Computed values

Compound, Symmetry, Theory, "Volume in a learned potential, at its own relaxed structure [Å³ per atom]", "Formation energy in a learned potential, at its own relaxed structures [eV per atom]", "Energy above rivals in a learned potential, at its own relaxed structures [meV per atom]"
MgNiScO4, "P2/c, #13", "the learned potential PET-OMATPES, at its own relaxed structure and not DFT's", 10.75, -2.390, 215